DFT (r2SCAN) run on Cu3NbSe2S2 (space group Cmm2) finished: Fröhlich coupling constant α for holes = 0.105, stabilisation energy of the hole polaron = 4.4 meV, hole-polaron mass m_pol = 0.77 m_0, mean longitudinal optical phonon energy = 42 meV
r²SCAN+rVV10 and r²SCAN run on Ca4Te3S (space group #13) finished: Fröhlich coupling constant α for holes = 1.41, stabilisation energy of the hole polaron = 42 meV, hole-polaron mass m_pol = 0.58 m_0, mean longitudinal optical phonon energy = 30 meV
r²SCAN+rVV10 and r²SCAN run on C10H26O6P2Sn (space group #2) finished: Fröhlich coupling constant α for holes = 5.28, stabilisation energy of the hole polaron = 232 meV, mean longitudinal optical phonon energy = 40 meV
DFT (r2SCAN) run on Ca2MoO5 (space group C2) finished: Fröhlich coupling constant α for holes = 4.51, stabilisation energy of the hole polaron = 354 meV, mean longitudinal optical phonon energy = 75 meV